Within r2SCAN+rVV10, amorphous Si₂₀C₆₂N₁₀H₈ (at.%, mass density 2.224 g cm⁻³) (remark: a learned potential made the glass) is found to have a Young's modulus of 178.321 GPa, a mean coordination of 3.308, a mean bond length of 1.656 Å, a formation energy of 0.207 eV/atom and a pressure of -2.175 GPa.